Simulation summary

π-SnS (P213) | r2SCAN+rVV10 | unit cell volume (64 atoms): 1605 Å³
HfSe2 (R-3m) | rVV10 | unit cell volume (hexagonal axes, 9 atoms): 237.6 Å³
HfZrS3Se (Cm) | r2SCAN+D3(BJ) | unit cell volume: 278.6 Å³ | number of formula units Z: 2
TlAlAs₂ (P4/mmm) | revPBE | cell volume V (Z = 1): 96.50 Å³ | volume per atom: 24.12 Å³